| crystal | symmetry | method | result |
|---|---|---|---|
| Li2TaNbO6 | R3 | LDA | unit cell volume (hexagonal axes) 306.4 Å³; number of atoms in the cell 30 |
| SiGe5 | P21/m | GFN1-xTB (tight binding) | unit cell volume 287.3 Å³; number of formula units Z 2 |
| Na3VBr6 | C2 | r²SCAN | unit cell volume 580.6 Å³; number of formula units Z 2; volume per atom 29.03 Å³ |
| CoAuIn2 | Cmmm | PBEsol | unit cell volume (24 atoms) 473.1 Å³; volume per atom 19.71 Å³ |
| Sr3RhSn3 | C2/m | r²SCAN | unit cell volume 850.6 Å³; number of atoms in the cell 28 |
| BiSb3SSeTe4 | Cm | SevenNet-0+D3(BJ) (machine-learned potential) | unit cell volume (20 atoms) 596.8 Å³ |
| RbCuSe | Pnma | PBEsol | unit cell volume 324.0 Å³; number of formula units Z 4; volume per atom 27.00 Å³ |
| Pb3SiO | Pm-3m | SevenNet-l3i5 (machine-learned potential) | unit cell volume 130.0 Å³; number of formula units Z 1 |
| Cs2GaH4Cl | P4/mmm | PBEsol | unit cell volume 205.8 Å³; number of atoms in the cell 8 |
| SrCa3Au2P2 | Cm | PET-OMat-S (machine-learned potential) | unit cell volume 457.7 Å³; number of formula units Z 2; volume per atom 28.61 Å³ |
| Rb2KOCl | Cmcm | HSE06 | unit cell volume 592.0 Å³; number of formula units Z 4 |
| Ta4SiC | P2/m | rev-vdW-DF2 | unit cell volume (Z = 1) 95.30 Å³ |